Computed values

Compound & Space group & Theory & Result \\
\hline
BaPtGe & P213 & the Boltzmann equation for a metal (on r2SCAN's electron-phonon coupling, with PBEsol's spin-orbit correction) & r2SCAN electron mean free path at 300 K, including any spin-orbit correction 12.0 nm; phonon-limited electrical resistivity at 300 K 40.74 micro-ohm cm; line resistivity at 8 nm linewidth and 300 K (square cross-section, r2SCAN with any spin-orbit coupling correction) 87.5 micro-ohm cm; r2SCAN Drude scattering time τ of electrons at 300 K, including any SOC correction 22.8 fs; ρ_max/ρ_min over directions (r2SCAN, SOC-corrected where applicable) 1.00; electrical resistivity due to phonon scattering at 300 K in the direction of highest conductivity (r²SCAN plus any spin-orbit coupling correction) 40.74 micro-ohm cm \\
Al2C3V5 & R-3m, No. 166 & phonons alone in r2SCAN, at 300 K & r2SCAN electron mean free path at 300 K, including any spin-orbit correction 7.1 nm; phonon-limited electrical resistivity at 300 K (r2SCAN, including any spin-orbit correction) 23.53 micro-ohm cm \\